DFT results

1. ScTi2InN in P4/mmm: PET-OMat-S (machine-learned potential) unit cell volume (5 atoms) 79.05 Å³, volume per atom 15.81 Å³
2. Pd4Cu3Ga2 in P-3m1: PET-OMat-S (machine-learned potential) unit cell volume (9 atoms) 125.3 Å³
3. LaPt4In in F-43m: r2SCAN+rVV10 unit cell volume (24 atoms) 450.3 Å³
4. Ca3AgC in P-1: r2SCAN meta-GGA unit cell volume 277.4 Å³, number of formula units Z 2, volume per atom 27.74 Å³